Sr5As2OS (space group P4/mmm, no. 123) / r2SCAN+rVV10 / vibrational contribution to the entropy at 50 K: 58.5 J/(mol K) / vibrational contribution to the entropy at 100 K: 151.2 J/(mol K) / vibrational contribution to the entropy at 200 K: 279.0 J/(mol K) / vibrational contribution to the entropy at 298 K: 361.8 J/(mol K) / vibrational contribution to the entropy at 600 K: 513.9 J/(mol K) / vibrational contribution to the entropy at 1000 K: 627.3 J/(mol K)
RhHg2 (space group P4/mmm, no. 123) / r2SCAN / vibrational contribution to the entropy at 50 K: 27.6 J/(mol K) / vibrational contribution to the entropy at 100 K: 62.4 J/(mol K) / vibrational contribution to the entropy at 200 K: 108.3 J/(mol K) / vibrational contribution to the entropy at 298 K: 137.1 J/(mol K) / vibrational contribution to the entropy at 600 K: 188.7 J/(mol K) / vibrational contribution to the entropy at 1000 K: 226.8 J/(mol K)
Ba6HfO8 (space group Fm-3m) / r2SCAN / vibrational contribution to the entropy at 50 K: 64 J/(mol K) / vibrational contribution to the entropy at 100 K: 170 J/(mol K) / vibrational contribution to the entropy at 200 K: 346 J/(mol K) / vibrational contribution to the entropy at 298 K: 474 J/(mol K) / vibrational contribution to the entropy at 600 K: 722 J/(mol K) / vibrational contribution to the entropy at 1000 K: 909 J/(mol K)
CaZn(CO3)2 (space group R-3, no. 148) / r2SCAN / vibrational contribution to the entropy at 50 K: 10 J/(mol K) / vibrational contribution to the entropy at 100 K: 43 J/(mol K) / vibrational contribution to the entropy at 200 K: 114 J/(mol K) / vibrational contribution to the entropy at 298 K: 171 J/(mol K) / vibrational contribution to the entropy at 600 K: 299 J/(mol K) / vibrational contribution to the entropy at 1000 K: 411 J/(mol K)
BaNi2S4 (space group P21/m) / r2SCAN / vibrational contribution to the entropy at 50 K: 19.6 J/(mol K) / vibrational contribution to the entropy at 100 K: 61.6 J/(mol K) / vibrational contribution to the entropy at 200 K: 140.0 J/(mol K) / vibrational contribution to the entropy at 298 K: 198.1 J/(mol K) / vibrational contribution to the entropy at 600 K: 312.9 J/(mol K) / vibrational contribution to the entropy at 1000 K: 400.4 J/(mol K)
HfNi4P2 (space group P42/mnm, no. 136) / r2SCAN / vibrational contribution to the entropy at 50 K: 12.6 J/(mol K) / vibrational contribution to the entropy at 100 K: 52.5 J/(mol K) / vibrational contribution to the entropy at 200 K: 131.6 J/(mol K) / vibrational contribution to the entropy at 298 K: 190.4 J/(mol K) / vibrational contribution to the entropy at 600 K: 305.2 J/(mol K) / vibrational contribution to the entropy at 1000 K: 392.7 J/(mol K)
Sr2Ge3O8 (space group C2/m, no. 12) / r2SCAN / vibrational contribution to the entropy at 50 K: 16 J/(mol K) / vibrational contribution to the entropy at 100 K: 58 J/(mol K) / vibrational contribution to the entropy at 200 K: 156 J/(mol K) / vibrational contribution to the entropy at 298 K: 242 J/(mol K) / vibrational contribution to the entropy at 600 K: 434 J/(mol K) / vibrational contribution to the entropy at 1000 K: 592 J/(mol K)
ZnMnF6 (space group P-31c, no. 163) / r2SCAN+U / vibrational contribution to the entropy at 50 K: 10.4 J/(mol K) / vibrational contribution to the entropy at 100 K: 41.6 J/(mol K) / vibrational contribution to the entropy at 200 K: 112.0 J/(mol K) / vibrational contribution to the entropy at 298 K: 170.4 J/(mol K) / vibrational contribution to the entropy at 600 K: 293.6 J/(mol K) / vibrational contribution to the entropy at 1000 K: 392.0 J/(mol K)
FeTaO4 (space group Pbcn, no. 60) / r2SCAN+U / vibrational contribution to the entropy at 50 K: 6.0 J/(mol K) / vibrational contribution to the entropy at 100 K: 24.0 J/(mol K) / vibrational contribution to the entropy at 200 K: 69.0 J/(mol K) / vibrational contribution to the entropy at 298 K: 109.8 J/(mol K) / vibrational contribution to the entropy at 600 K: 198.6 J/(mol K) / vibrational contribution to the entropy at 1000 K: 271.2 J/(mol K)
NiCoFeO4 (space group Imma, no. 74) / r2SCAN+U / vibrational contribution to the entropy at 50 K: 2.8 J/(mol K) / vibrational contribution to the entropy at 100 K: 17.5 J/(mol K) / vibrational contribution to the entropy at 200 K: 63.0 J/(mol K) / vibrational contribution to the entropy at 298 K: 107.8 J/(mol K) / vibrational contribution to the entropy at 600 K: 210.0 J/(mol K) / vibrational contribution to the entropy at 1000 K: 294.7 J/(mol K)
CaMg5As4 (space group P-3m1, no. 164) / r2SCAN / vibrational contribution to the entropy at 50 K: 25 J/(mol K) / vibrational contribution to the entropy at 100 K: 94 J/(mol K) / vibrational contribution to the entropy at 200 K: 220 J/(mol K) / vibrational contribution to the entropy at 298 K: 308 J/(mol K) / vibrational contribution to the entropy at 600 K: 475 J/(mol K) / vibrational contribution to the entropy at 1000 K: 601 J/(mol K)
LiSr3TaO6 (space group R-3c) / r2SCAN / vibrational contribution to the entropy at 50 K: 23 J/(mol K) / vibrational contribution to the entropy at 100 K: 81 J/(mol K) / vibrational contribution to the entropy at 200 K: 190 J/(mol K) / vibrational contribution to the entropy at 298 K: 275 J/(mol K) / vibrational contribution to the entropy at 600 K: 448 J/(mol K) / vibrational contribution to the entropy at 1000 K: 584 J/(mol K)